First-principles data

Compound & Symmetry & System & Theory & Remark & Defect formation enthalpy with the Fermi energy at midgap [eV] \\
\hline
ilmenite-type TiSnO3 & R-3 & Eu on Sn's site, in the growth that favours it most & r2SCAN+rVV10 with HSE06 band edges & - & 1.20 \\
příbramite (CuSbSe2) & Pnma & interstitial H, in the growth that favours it most & r2SCAN+rVV10 with HSE06 band edges & - & 1.63 \\
rock-salt LaP & - & substitutional vanadium impurity at the La site, at the chemical potential limit most favorable to the defect & r2SCAN+rVV10 with HSE06 band edges & further charges may be stable & 2.62 \\
Ag$_{2}$CdSnSeS$_{3}$ & Cm & substitutional In impurity at the Cd site, at the chemical potential limit most favorable to the defect & r2SCAN+rVV10 with HSE06 band edges & - & 0.31 \\